Computed values

Task: estimate the DFT-r2SCAN result for HfSrTeO6 in P-31c, no. 163.
Answer: position of the strongest Raman peak 688 cm^-1, percent area of the most intense Raman band 47, scattering efficiency per unit path length and solid angle of the strongest Raman peak 240 ×10⁻⁹ per cm per sr, Raman scattering efficiency dS/dΩ summed over all modes 510 ×10⁻⁹ per cm per sr and average electronic dielectric constant 3.34

Q: What does r²SCAN+U shifted to the HSE06 gap give for SnTiMnO6 in P42nm, no. 102?
A: The n(E ⊥ c) at 589 nm is 2.44 and the refractive index nc at 589 nm is 2.57.

Q: What does DFT-r2SCAN give for ZnWTi in P4/nmm, no. 129?
A: The unscreened Drude plasma energy is 2.54 eV, the minimum unscreened plasma energy over polarizations is 1.46 eV, the lowest plasmon frequency is 14.97 eV, the total solar absorptance of an opaque surface is 40 %, the fraction of daylight transmitted by a 10-nm-thick film is 14 % and the hyperbolic spectral bandwidth Δ(ħω) is 0.00 eV.

Task: estimate the r²SCAN with HSE06 band edges result for Y3Si5 on InGaP2(001) (remark: this method failed a lab check: a barrier's change between two contacts on one III–V crystal; this method failed a lab check: a barrier's change between two nitrides or other such compounds on Si or Ge).
Answer: Ec − EF at the interface 0.172 eV and EF − Ev at the interface 1.56 eV

Q: What does r²SCAN+U give for Li2FeInP4O14 in P1, no. 1?
A: The TN is 1.9 K, the magnetic ordering temperature in the mean-field approximation is 5.4 K, the Weiss temperature θW is -5.4 K, the energy span of the magnon dispersion is 0.55 meV, the maximum spin-wave velocity is 0.40 km/s and the lowest magnon propagation speed is 0.10 km/s.

Task: estimate the r²SCAN+rVV10 result for the (1 0 0) facet of WNa5SbSe8 in Fdd2, no. 43.
Answer: surface energy 0.30 J/m^2

Q: What does DFT-r2SCAN give for TbB3O6 in C2/c?
A: The second-order elastic constant C44 is 102 GPa, the second-order elastic constant C55 is 99.9 GPa, the second-order elastic constant C66 is 37.7 GPa, the second-order elastic constant C15 is 39.6 GPa, the second-order elastic constant C25 is 29.3 GPa and the second-order elastic constant C35 is 43.3 GPa.

Task: estimate the DFT-HSE06 result for Ti2NiO5 in Cmcm, no. 63.
Answer: E_f -2.76 eV/atom